## CaAgCl3 (No. 161)
r2SCAN+rVV10 results
volume of the conventional unit cell (hexagonal axes): 755.7 Å³
number of formula units Z: 6
volume per atom: 25.19 Å³

## SbSiSe4 (No. 12)
r2SCAN+rVV10 results
conventional cell volume (24 atoms): 729.8 Å³

## CoNi3 (No. 166)
r²SCAN results
cell volume (hexagonal axes, 12 atoms): 126.8 Å³

## CsN2 (I4/mmm)
LDA results
unit cell volume: 138.4 Å³
number of atoms in the cell: 6

## MnScHf3N5 (P3m1)
r²SCAN results
unit cell volume: 118.0 Å³
number of atoms in the cell: 10
volume per atom: 11.80 Å³

## Zn2Cd2SeS2Te (Cm)
r2SCAN+D3(BJ)-ATM results
unit cell volume: 401.6 Å³
number of formula units Z: 2

## Pd6FeCoAg4 (No. 139)
r2SCAN+rVV10 results
remark: not the ground state
cell volume V: 359.0 Å³
number of atoms in the cell: 24

## TaRuSi (P-6m2)
r²SCAN results
volume of the conventional unit cell (Z = 1): 44.14 Å³

## MgMn2Rh2P4 (P21/m)
r2SCAN+rVV10 results
volume of the unit cell: 258.3 Å³
number of atoms in the cell: 18
volume per atom: 14.35 Å³

## Cd5HgSTe5 (No. 25)
r²SCAN results
unit-cell volume (Z = 1): 401.8 Å³
volume per atom: 33.48 Å³

## In2Ga2GeO5N2 (No. 186)
r²SCAN results
volume of the conventional unit cell: 274.6 Å³
number of atoms in the cell: 24
volume per atom: 11.44 Å³

## platinum digermanide (PtGe2) (No. 58)
r²SCAN results
unit cell volume (6 atoms): 106.2 Å³

## ordered HgS0.5Te0.5 (No. 166)
PBEsol results
conventional cell volume (hexagonal axes): 283.8 Å³
number of atoms in the cell: 12

## CrPt6Mn (No. 123)
PBEsol results
cell volume (8 atoms): 115.5 Å³

## ordered Cd0.2Mg0.8S0.4Se0.6 (No. 44)
PBEsol results
unit cell volume (20 atoms): 501.1 Å³
volume per atom: 25.06 Å³

## BeMnSi2O6 (C2/c)
r2SCAN+U results
unit-cell volume: 431.6 Å³
number of atoms in the cell: 40
volume per atom: 10.79 Å³